formula, space group, theory, remark, total spin moment per formula unit [μB]
MgN3Nb2, P63/mmc, DFT-r2SCAN, the magnetic order is undecided, 0.57
Al3Ni2RuSm3, P-62m, DFT-r2SCAN, 4f moments left out, 0.00
CaCrOS, Cmc21, HISS, -, 0.00
Br6MnNi2, C2/m, r2SCAN+U+rVV10, -, 0.00